Simulation summary

* rhombohedral Al4Co2IrNi (R-3m): DFT-r2SCAN energy above hull (E<sub>hull</sub>) 6 meV atom⁻¹, cohesive energy E<sub>c</sub> 5.16 eV per atom, electronic DOS g(E<sub>F</sub>) 0.20 per eV per atom, unenhanced Sommerfeld coefficient γ 3.84 mJ/(mol K²), calculated density 8.08 g/cc, SOC-corrected formation energy -0.703 eV per atom
* CuCr<sub>4</sub>GeS<sub>8</sub> (F-43m): DFT-r2SCAN vib. entropy (50 K) 21 J/(mol K), vib. entropy (100 K) 85 J/(mol K), vib. entropy (200 K) 235 J/(mol K), vib. entropy (298 K) 351 J/(mol K), vib. entropy (600 K) 580 J/(mol K), vib. entropy (1000 K) 755 J/(mol K)
* V<sub>3</sub>MoRh<sub>4</sub> (Pmma): DFT-r2SCAN energy above hull (E<sub>hull</sub>) 51 meV atom⁻¹, cohesive energy E<sub>c</sub> 5.51 eV per atom, electronic DOS g(E<sub>F</sub>) 0.91 per eV per atom, unenhanced Sommerfeld coefficient γ 17.12 mJ/(mol K²), calculated density 9.95 g/cc
* HfTi<sub>2</sub>Au<sub>9</sub> (P-3m1): PBEsol+DMFT electronic specific heat coefficient C<sub>el</sub>/T 87.70 mJ/(mol K²)
* Ti3V2N4 (C2/m): PBEsol+DMFT electronic specific heat coefficient C<sub>el</sub>/T 5.850 mJ/(mol K²)
* Rh<sub>4</sub>Co<sub>5</sub> (I4/mmm): PBEsol+DMFT electronic specific heat coefficient C<sub>el</sub>/T 98.10 mJ/(mol K²)
* LaSc<sub>5</sub>In<sub>6</sub> (Immm): DFT-r2SCAN energy above hull (E<sub>hull</sub>) 75 meV atom⁻¹, cohesive energy E<sub>c</sub> 3.70 eV per atom, electronic DOS g(E<sub>F</sub>) 0.57 per eV per atom, unenhanced Sommerfeld coefficient γ 16.0 mJ/(mol K²), calculated density 6.13 g/cc
* 3C-carborundum (SiC) (F-43m): DFT-r2SCAN α<sub>V</sub>/3 (300 K) 2.325 ×10⁻⁶ K⁻¹, mode-averaged Grüneisen parameter at T = 300 K 0.742, C<sub>p</sub> at 300 K 26.64 J/(mol K), S(298.15 K) 16.184 J/(mol K) [experiment: linear thermal expansion coefficient 4.7 10⁻⁶/K (β, single crystal, whisker, supplier's data), heat capacity 27.6 J/(mol K) (β, 298 K, whisker), standard entropy 4 cal/(mol K) (β cubic, 298 K); SiC (phase not stated): Grüneisen parameter 0.76 (300 K)]
* Sc<sub>4</sub>FeSe (Pnma): DFT-r2SCAN energy above hull (E<sub>hull</sub>) 74 meV atom⁻¹, cohesive energy E<sub>c</sub> 4.46 eV per atom, electronic DOS g(E<sub>F</sub>) 0.64 per eV per atom, unenhanced Sommerfeld coefficient γ 9.00 mJ/(mol K²), calculated density 4.27 g/cc
* Ca<sub>3</sub>ScGa<sub>4</sub> (P4/mmm): DFT-r2SCAN energy above hull (E<sub>hull</sub>) 55 meV atom⁻¹, cohesive energy E<sub>c</sub> 3.22 eV per atom, electronic DOS g(E<sub>F</sub>) 0.47 per eV per atom, unenhanced Sommerfeld coefficient γ 8.80 mJ/(mol K²), calculated density 4.06 g/cc
* Ti<sub>4</sub>Co<sub>8</sub>Ga<sub>3</sub>Ge (R-3m): DFT-r2SCAN energy above hull (E<sub>hull</sub>) 10 meV atom⁻¹, cohesive energy E<sub>c</sub> 4.81 eV per atom, electronic DOS g(E<sub>F</sub>) 0.32 per eV per atom, unenhanced Sommerfeld coefficient γ 12.2 mJ/(mol K²), calculated density 8.00 g/cc
* Ir<sub>2</sub>VTe<sub>6</sub> (C2/m): DFT-r2SCAN energy above hull (E<sub>hull</sub>) 31 meV atom⁻¹, cohesive energy E<sub>c</sub> 4.00 eV per atom, electronic DOS g(E<sub>F</sub>) 0.24 per eV per atom, unenhanced Sommerfeld coefficient γ 5.04 mJ/(mol K²), calculated density 8.85 g/cc, SOC-corrected formation energy -0.366 eV per atom
* YAlGe<sub>2</sub> (I4/mmm): DFT-r2SCAN energy above hull (E<sub>hull</sub>) 71 meV atom⁻¹, cohesive energy E<sub>c</sub> 4.36 eV per atom, electronic DOS g(E<sub>F</sub>) 0.24 per eV per atom, unenhanced Sommerfeld coefficient γ 2.20 mJ/(mol K²), calculated density 5.36 g/cc
* C15b MgYNi<sub>4</sub>: PBEsol+DMFT electronic specific heat coefficient C<sub>el</sub>/T 14.310 mJ/(mol K²)
* SrAu<sub>2</sub>ZnAl (I-4m2): DFT-r2SCAN energy above hull (E<sub>hull</sub>) 10 meV atom⁻¹, cohesive energy E<sub>c</sub> 3.36 eV per atom, electronic DOS g(E<sub>F</sub>) 0.47 per eV per atom, unenhanced Sommerfeld coefficient γ 5.60 mJ/(mol K²), calculated density 8.88 g/cc, SOC-corrected formation energy -0.646 eV per atom
* LiRu3C (Pm-3m): PBEsol+DMFT electronic specific heat coefficient C<sub>el</sub>/T 20.895 mJ/(mol K²)
* Y12Co6Cu (Im-3): DFT-r2SCAN energy above hull (E<sub>hull</sub>) 63 meV atom⁻¹, cohesive energy E<sub>c</sub> 4.34 eV per atom, electronic DOS g(E<sub>F</sub>) 0.71 per eV per atom, unenhanced Sommerfeld coefficient γ 31.7 mJ/(mol K²), calculated density 5.48 g/cc
* La2Mg5Ag5 (Pmmm): DFT-r2SCAN energy above hull (E<sub>hull</sub>) 7 meV atom⁻¹, cohesive energy E<sub>c</sub> 2.80 eV per atom, electronic DOS g(E<sub>F</sub>) 0.64 per eV per atom, unenhanced Sommerfeld coefficient γ 18.1 mJ/(mol K²), calculated density 5.75 g/cc
* Co3Ge (Pm-3m): PBEsol+DMFT electronic specific heat coefficient C<sub>el</sub>/T 47.84 mJ/(mol K²)
* V<sub>3</sub>W<sub>3</sub>Al (P-1): DFT-r2SCAN energy above hull (E<sub>hull</sub>) 111 meV atom⁻¹, cohesive energy E<sub>c</sub> 6.00 eV per atom, electronic DOS g(E<sub>F</sub>) 0.84 per eV per atom, unenhanced Sommerfeld coefficient γ 13.79 mJ/(mol K²), calculated density 11.84 g/cc, SOC-corrected formation energy -0.059 eV per atom
* otavite (cadmium(II) carbonate) (CdCO3) (R-3c), external pressure of 6 GPa: DFT-r2SCAN lowest zone-center optical phonon frequency (negative if imaginary) 58.37 cm⁻¹, α<sub>V</sub>/3 (300 K) 4.733 ×10⁻⁶ K⁻¹, mode-averaged Grüneisen parameter at T = 300 K 0.728, C<sub>p</sub> at 300 K 79.25 J/(mol K), S(298.15 K) 92.90 J/(mol K) [experiment: CdCO3 (R-3c) at ambient pressure: linear thermal expansion coefficient -2.13 10⁻⁶/K (along a), heat capacity 82.4 J/(mol K) (298 K), standard entropy 25.2 cal/(mol K) (298 K)]
* Be<sub>31</sub>FeO<sub>32</sub> (Fmm2): a learned potential, harmonic, on a structure that the potential relaxed and DFT didn't first phononic band gap edge ratio from a machine-learned interatomic potential (upper/lower, 1 when there is no gap) 1, ZPE (MLIP) 115.1 meV atom⁻¹, vibrational entropy at 298 K by a learned potential 486 J/(mol K)
* Pd<sub>12</sub>In<sub>3</sub>Ge (P4/mmm): DFT-r2SCAN energy above hull (E<sub>hull</sub>) 47 meV atom⁻¹, cohesive energy E<sub>c</sub> 4.21 eV per atom, electronic DOS g(E<sub>F</sub>) 0.67 per eV per atom, unenhanced Sommerfeld coefficient γ 25.4 mJ/(mol K²), calculated density 11.21 g/cc
* Cs<sub>2</sub>RbAg<sub>2</sub>F<sub>7</sub> (I4/mmm): DFT-r2SCAN energy above hull (E<sub>hull</sub>) 8 meV atom⁻¹, cohesive energy E<sub>c</sub> 3.38 eV per atom, electronic DOS g(E<sub>F</sub>) 0.21 per eV per atom, unenhanced Sommerfeld coefficient γ 6.0 mJ/(mol K²), calculated density 5.16 g/cc
* LiSr2OsO6 (Fm-3m): DFT-r2SCAN energy above hull (E<sub>hull</sub>) 0.0 meV atom⁻¹, cohesive energy E<sub>c</sub> 5.27 eV per atom, electronic DOS g(E<sub>F</sub>) 0.34 per eV per atom, unenhanced Sommerfeld coefficient γ 8.0 mJ/(mol K²), calculated density 6.49 g/cc, SOC-corrected formation energy -2.242 eV per atom
* CaScInGa (P4mm): DFT-r2SCAN energy above hull (E<sub>hull</sub>) 91 meV atom⁻¹, cohesive energy E<sub>c</sub> 3.38 eV per atom, electronic DOS g(E<sub>F</sub>) 0.49 per eV per atom, unenhanced Sommerfeld coefficient γ 4.64 mJ/(mol K²), calculated density 4.84 g/cc
* Ti2PdSi2 (Immm): PBEsol+DMFT electronic specific heat coefficient C<sub>el</sub>/T 11.485 mJ/(mol K²)
* ScPt<sub>3</sub>Ga<sub>2</sub> (P6<sub>3</sub>/mmc): DFT-r2SCAN energy above hull (E<sub>hull</sub>) 0.0 meV atom⁻¹, cohesive energy E<sub>c</sub> 5.46 eV per atom, electronic DOS g(E<sub>F</sub>) 0.29 per eV per atom, unenhanced Sommerfeld coefficient γ 4.02 mJ/(mol K²), calculated density 13.3 g/cc, SOC-corrected formation energy -0.975 eV per atom
* CuMn(PO<sub>4</sub>)<sub>2</sub> (P2<sub>1</sub>/m): r2SCAN+U vib. entropy (50 K) 13 J/(mol K), vib. entropy (100 K) 48 J/(mol K), vib. entropy (200 K) 126 J/(mol K), vib. entropy (298 K) 194 J/(mol K), vib. entropy (600 K) 356 J/(mol K), vib. entropy (1000 K) 496 J/(mol K)
* LaAu2GaSi (P4/nmm): DFT-r2SCAN energy above hull (E<sub>hull</sub>) 0.0 meV atom⁻¹, cohesive energy E<sub>c</sub> 4.41 eV per atom, electronic DOS g(E<sub>F</sub>) 0.35 per eV per atom, unenhanced Sommerfeld coefficient γ 4.15 mJ/(mol K²), calculated density 10.39 g/cc, SOC-corrected formation energy -0.784 eV per atom
* Hf<sub>6</sub>MnBi<sub>2</sub> (P-62m): DFT-r2SCAN energy above hull (E<sub>hull</sub>) 36 meV atom⁻¹, cohesive energy E<sub>c</sub> 5.31 eV per atom, electronic DOS g(E<sub>F</sub>) 0.39 per eV per atom, unenhanced Sommerfeld coefficient γ 8.19 mJ/(mol K²), calculated density 13.08 g/cc, SOC-corrected formation energy -0.185 eV per atom
* C14 ScFe2 (P63/mmc): DFT-r2SCAN energy above hull (E<sub>hull</sub>) 18 meV atom⁻¹, cohesive energy E<sub>c</sub> 4.60 eV per atom, electronic DOS g(E<sub>F</sub>) 0.69 per eV per atom, unenhanced Sommerfeld coefficient γ 4.89 mJ/(mol K²), calculated density 5.93 g/cc